HSE predicts that BaAg2O2 (I41/amd) has a theoretical smallest valence-to-conduction band separation at the same k-point of 3.09 eV, a theoretical band-gap energy (incl. SOC) of 2.96 eV, a density ρ of 6.78 g cm⁻³ and a decomposition energy ΔEd (compound minus competing phases) of 14 meV/atom.